First-principles data

Crystal, Symmetry, Method, Theoretical band gap [eV]
C10H7Br2NO3S, P-1, r2SCAN meta-GGA, 2.9